Simulation summary

* Zr$_5$AgIn$_4$ (space group P4/mmm, #123): r2SCAN meta-GGA (remark: metallic, and in good metals electrons carry most of the heat) B/G 1.99, longitudinal elastic wave velocity (v$_l$) 4.65 km s⁻¹, transverse sound velocity 2.55 km s⁻¹, average elastic wave velocity v$_m$ 2.85 km s⁻¹, Debye temp. 305 K, lower limit of lattice thermal conductivity 0.70 W/(m·K)
* Pd$_{15}$InSn$_4$ (space group P4/mmm, #123): r2SCAN meta-GGA electronic density of states N(E$_F$) with SO coupling 0.47 per eV per atom
* Nd$_2$Te$_3$ (space group Pnma, #62), at a temperature of 300 K: r2SCAN+rVV10 lattice thermal conductivity along the a axis within a single 100 nm grain 1.4 W/(m·K), b-axis lattice thermal conductivity of a single 100 nm grain 2.0 W/(m·K), intragrain lattice thermal conductivity along c for a grain size of 100 nm 1.1 W/(m·K)
* Al2O3, N migration by the interstitial mechanism, corundum, charge +3: HSE06 hybrid DFT (remark: r2SCAN's barrier changed by +0.36 eV from the smaller supercell to the larger, so it may not be converged in the cell's size; r2SCAN's value in the smaller cell, where this and the later corrections are taken, differs from the larger cell's by 0.36 eV; this method missed its lab check) migration energy for three-dimensional diffusion 3.32 eV
* Zr$_3$IrPt$_2$Al$_3$ (space group P-62m, #189): r2SCAN meta-GGA V/N 17.6 A^3/atom
* Ni$_5$Rh$_5$Pt$_2$ (space group C2/m, #12): r2SCAN meta-GGA Fermi-level density of states 1.02 per eV per atom
* NiRh$_2$InC (space group P4/mmm, #123): r2SCAN meta-GGA average Bader volume per Ni atom 11.0 Å³, average Bader volume per Rh atom 15.3 Å³, average Bader volume per In atom 15.2 Å³, average Bader volume per C atom 7.6 Å³
* HfAuZnIn (space group F-43m, #216): HSE06 hybrid DFT calculated E$_g$ 0.00 eV